| Compound | Space group | Functional | Remark | Result |
|---|---|---|---|---|
| BaF6V | R-3m, No. 166 | GGA-PBEsol | - | unit-cell volume (hexagonal axes) 332.6 Å³; number of formula units Z 3; volume per atom 13.86 Å³ |
| N4NbZr3 | Pm-3m, No. 221 | GGA-PBE | - | unit-cell volume 94.20 Å³; number of atoms in the cell 8 |
| BaO6SnSrTi | I-4, No. 82 | GGA-PBEsol | - | unit-cell volume (20 atoms) 259.8 Å³ |
| Pb3Se3Te4Zn4 | R3m, No. 160 | GGA-PBEsol | - | unit-cell volume (hexagonal axes, 42 atoms) 1296 Å³ |
| TiVW2 | P4/mmm, No. 123 | LDA | - | unit-cell volume 57.80 Å³; number of formula units Z 1; volume per atom 14.45 Å³ |
| AuP | I4/mmm, No. 139 | r²SCAN | - | unit-cell volume (16 atoms) 415.2 Å³ |
| rock-salt SrTe | - | r2SCAN+rVV10 | - | unit-cell volume (Z = 4) 297.2 Å³; volume per atom 37.15 Å³ |
| Mn3Co4Sn | I4/mmm | HSE | doubtful | unit-cell volume 227.7 Å³; number of atoms in the cell 16; volume per atom 14.23 Å³ |
| Cu8La7O16Rh | C2/m, No. 12 | r2SCANh | - | unit-cell volume 1094 Å³; number of atoms in the cell 64 |
| Bi2N2OSTh4 | C222, No. 21 | OFR2 | - | unit-cell volume 456.7 Å³; number of atoms in the cell 20 |
| La2BeSiN | P21/m | r²SCAN | - | unit-cell volume (10 atoms) 203.5 Å³ |
| Co6Dy3Sn5 | Immm, No. 71 | GGA-PBE | - | unit-cell volume 515.2 Å³; number of atoms in the cell 28 |
| Ba3S5Si | I4/mcm, No. 140 | r²SCAN | - | unit-cell volume 974.9 Å³; number of formula units Z 4 |
| Cs2H6Pt | Fm-3m, No. 225 | GGA-PBEsol | - | unit-cell volume 689.6 Å³; number of formula units Z 4 |
| Li2HgSiS3Se | Cm | r²SCAN | - | unit-cell volume 342.5 Å³; number of atoms in the cell 16; volume per atom 21.41 Å³ |
| Pb2Zn3S2Se3 | Imm2 | GGA-PBEsol | - | unit-cell volume (Z = 2) 521.7 Å³ |
| Sc6Ta2C7 | Fm-3m | LDA | - | unit-cell volume 732.6 Å³; number of atoms in the cell 60 |
| delta′-NbN | P63/mmc | r²SCAN | - | unit-cell volume (Z = 2) 43.63 Å³; volume per atom 10.91 Å³ |
| AuO2 | Cmcm, No. 63 | vdW-DF | - | unit-cell volume (Z = 4) 178.4 Å³ |
| AsBaNSn2 | C2/c, No. 15 | r²SCAN | - | unit-cell volume (40 atoms) 1108 Å³; volume per atom 27.71 Å³ |
| C14H14CdN2O5 | P-1, No. 2 | r2SCAN+rVV10 | - | unit-cell volume 675.4 Å³; number of atoms in the cell 72 |
| NiSnO3 | R3c | HSE | - | unit-cell volume (hexagonal axes, Z = 6) 328.5 Å³ |
| AsGa4AlN6 | P3m1 | PET-MAD-S 1.6 (machine-learned potential) | - | unit-cell volume (12 atoms) 142.6 Å³ |
| CuO2Sn | P4/nmm, No. 129 | rVV10 | - | unit-cell volume 121.9 Å³; number of formula units Z 2; volume per atom 15.24 Å³ |
| Cl2CrSe2V | Pmm2, No. 25 | r2SCAN+rVV10 | - | unit-cell volume (6 atoms) 129.4 Å³ |
| GeHf2SiZr2 | C2, No. 5 | PET-MAD-S 1.6 (machine-learned potential) | - | unit-cell volume 232.0 Å³; number of formula units Z 2 |
| HfPdSi | Pnma, No. 62 | HSE | - | unit-cell volume (12 atoms) 192.6 Å³ |
| Co2SiTa | Fm-3m, No. 225 | r²SCAN | - | unit-cell volume 200.2 Å³; number of atoms in the cell 16 |
| CoNiO2 | R-3m, No. 166 | MACE-MPA-0 (machine-learned potential) | - | unit-cell volume (hexagonal axes) 125.7 Å³; number of atoms in the cell 12; volume per atom 10.47 Å³ |
| O3V2 | P-1, No. 2 | r2SCAN+U | - | unit-cell volume 280.2 Å³; number of formula units Z 4 |
| Au2MgS4Sn | P-42m, No. 111 | r²SCAN | - | unit-cell volume (8 atoms) 187.0 Å³; volume per atom 23.38 Å³ |
| HfPtGa | P-6m2 | HSE | - | unit-cell volume 51.15 Å³; number of atoms in the cell 3 |